Calculated properties

1. Ti3Pt7 (C2/m): r²SCAN volume of the conventional unit cell 303.2 Å³, number of formula units Z 2, volume per atom 15.16 Å³
2. InGa5Al2Se8 (P3m1): PBE+D3(BJ) volume of the conventional unit cell 402.3 Å³, number of atoms in the cell 16, volume per atom 25.14 Å³